Compound & Space group & Functional & Result \\
\hline
monoclinic C$_{8}$H$_{3}$NOS$_{2}$ & P2$_{1}$/c & r2SCAN+rVV10 shifted to the HSE06 gap & n (λ = 589 nm, E at 25° to a) 1.59; RI at 589 nm (22° from the c axis) 2.23; refractive index at 589 nm for light polarized along b 2.24 \\
monoclinic LaMoO$_{4}$Br & Pc & r²SCAN & volume 17 A^3/atom \\